DFT results

| formula | space group | theory | remark | result |
|---|---|---|---|---|
| FeSnF5 | P21 | PBE | - | total spin moment 0.00 μB per formula unit |
| TaPd12Sn3 | P4/mmm | r2SCAN | - | net moment 0.00 μB/formula unit |
| Cu2SiO3 | Pnma | r2SCAN | - | total magnetic moment 0.00 μB/formula unit |
| BiPd2 | P63/mmc | r²SCAN+rVV10 | - | total magnetic moment per formula unit 0.00 Bohr magnetons |
| Hf2Co | Fd-3m | r2SCAN | - | net magnetic moment 0.00 μB per formula unit |
| Fe3InN | Pm-3m | r2SCAN | - | magnetic moment 0.00 μB/formula unit |
| PbEu(OH)2Br2 | Cm | r2SCAN | - | magnetic moment 7.00 μB/formula unit |
| Na2O7S2 | P1 | PBE | - | magnetic moment per formula unit 0.00 μB |
| Th2Ge | I4/mcm | r2SCAN | - | magnetic moment 0.00 μB/formula unit |
| Cu2MgO4Ti | P-6m2 | AM05 | doubtful | M_tot 0.02 μB per formula unit |
| CrN2Ta | Pmm2 | PBE | doubtful | magnetic moment 0.23 μB/formula unit |
| F4Rb2V | I4/mmm | r2SCAN | - | net magnetic moment 0.00 μB/formula unit |